{"compound": "BiSbTe3", "space_group": "C2/m, no. 12", "system": "2D sheet, 1 layer", "method": "PBE+D3(BJ)", "cleavage energy [J/m²]": 0.45}
{"compound": "WSSe", "space_group": "Pm", "system": "sheet, 1 layer", "method": "PBE+D3(BJ)", "cleavage energy [J/m²]": 0.60}
{"compound": "ordered InSe0.5S0.5", "space_group": "P-3m1, no. 164", "system": "2D sheet, 2 layers", "method": "PBE+D3(BJ)", "cleavage energy [J/m²]": 0.29}
{"compound": "MoSTe", "space_group": "P3m1, no. 156", "system": "2D sheet, 1 layer", "method": "PBE+D3(BJ)", "cleavage energy [J/m²]": 0.62}